Simulation summary

Within HSE12+SOC, In3Al2P3Sb2 [R3m] is found to have a volume of the conventional unit cell (hexagonal axes) of 804.6 Å³ and a number of formula units Z of 3.